DFT results

| compound | space group | theory | result |
|---|---|---|---|
| trigonal K2ZrCl3F3 | P-3 | DFT-r2SCAN | unit cell volume 440.3 Å³; number of atoms in the cell 18; volume per atom 24.46 Å³ |
| orthorhombic PbCd2Se2Te | Immm | DFT-PBEsol | cell volume (12 atoms) 311.0 Å³ |
| rhombohedral KInF3 | R-3 | DFT-HSE06 | cell volume (hexagonal axes) 576.1 Å³; number of formula units Z 6; volume per atom 19.20 Å³ |
| monoclinic cobalt phosphoselenide (CoPSe) | P2_1/c | DFT-PBEsol | cell volume V 173.4 Å³; number of formula units Z 4; volume per atom 14.45 Å³ |
| orthorhombic TlInCdGeTe4 | I222 | DFT-r2SCAN | cell volume V (Z = 2) 519.1 Å³ |
| monoclinic Ba2NiAs2O8 | C2/m | PBE+U | unit cell volume 465.9 Å³; number of formula units Z 2 |
| monoclinic OsRuAs4 | P2/m | DFT-PBE | unit cell volume (Z = 1) 103.7 Å³; volume per atom 17.28 Å³ |
| tetragonal YGaO2S | P4mm | SevenNet-l3i5+D3(BJ) (machine-learned potential) | conventional cell volume (5 atoms) 76.56 Å³ |
| tetragonal Ta2Co | I4/mcm | EAM (force field) | volume of the conventional unit cell (Z = 4) 188.8 Å³; volume per atom 15.73 Å³ |
| Ca3MgSnTe5 | P3m1 | r²SCAN+rVV10 | unit-cell volume 617.2 Å³; number of atoms in the cell 20; volume per atom 30.86 Å³ |
| CaNi2SiAs | I4mm | DFT-r2SCAN | conventional cell volume (10 atoms) 155.8 Å³ |
| trigonal potassium hexafluoropalladate(IV) (K2PdF6) | P-3m1 | r²SCAN+rVV10 | unit cell volume (Z = 1) 126.0 Å³ |
| monoclinic La4FeCl5 | C2/m | r²SCAN+rVV10 | unit cell volume (20 atoms) 516.8 Å³ |
| rhombohedral Cu37In3Ga6Si6 | R3m | DFT-r2SCAN | unit cell volume (hexagonal axes, Z = 3) 1956 Å³ |
| tetragonal LiBaInBi2 | I-4m2 | DFT (LDA) | cell volume 302.2 Å³; number of atoms in the cell 10; volume per atom 30.22 Å³ |
| orthorhombic BeCdSSe | Pmc2_1 | DFT-r2SCAN | cell volume V (Z = 2) 166.6 Å³; volume per atom 20.82 Å³ |